Calculated properties

Pb₂SiC (space group No. 160), at p = 0.5 GPa; HISS; density of states N(E) averaged over approximately EF ± 0.2 eV: 0.213 states/eV per atom
Zr₃Sn₄Sb₂ (space group No. 5); r2SCAN; optical dielectric constant (real part, 633 nm): 3.8; dielectric loss factor ε″ at 633 nm wavelength: 31
RhPdSb₄ (space group No. 14); r2SCAN; optical dielectric constant (real part, 633 nm): 6.2; dielectric loss factor ε″ at 633 nm wavelength: 33
SrLaAuTe₃ (space group No. 62); r²SCAN+rVV10; abs(CQ) for La: 17.2 MHz; highest La NQR frequency: 3.48 MHz